Simulation summary

Within the study of a defect in HSE06 (with r2SCAN+rVV10's lattice and size correction), N at an interstitial site in AgGaTeSe (#24) is found to have an EC − ED (HSE06) of 1.19 eV, a defect acceptor ionization energy EA − EV calculated with HSE06 of 1.12 eV and a HSE06 energy separation between the deepest defect level and the nearest band edge of 0.21 eV.
Within the study of a defect in HSE06 (with r2SCAN's lattice and size correction), H at an interstitial site in Be2PoTe (#122) is found to have an EC − ED (HSE06) of 1.80 eV, a defect acceptor ionization energy EA − EV calculated with HSE06 of 0.58 eV, a HSE06 energy separation between the deepest defect level and the nearest band edge of 0.58 eV and an E_f(H_i⁺, EF = E_VBM) from HSE06 referenced to H2(g) of 1.55 eV.
Lu on Sr's site in Sr6Nb2O11 (P1) was studied in the study of a defect in HSE06 (with r2SCAN's lattice and size correction), where its EC − ED (HSE06) equals 0.73 eV and its HSE06 energy separation between the deepest defect level and the nearest band edge equals 0.73 eV.
Within the study of a defect in HSE06 (with r2SCAN's lattice and size correction), a substitutional Zr impurity at the Y site in α-yttrium disilicate is found to have an EC − ED (HSE06) of 1.97 eV, a defect acceptor ionization energy EA − EV calculated with HSE06 of 5.53 eV and a HSE06 energy separation between the deepest defect level and the nearest band edge of 1.97 eV.
Within the study of a defect in HSE06 (with r2SCAN's lattice and size correction), N on O's site in KPdNb3O9 (Pnc2) is found to have an EC − ED (HSE06) of 2.01 eV, a defect acceptor ionization energy EA − EV calculated with HSE06 of 0.83 eV and a HSE06 energy separation between the deepest defect level and the nearest band edge of 0.83 eV.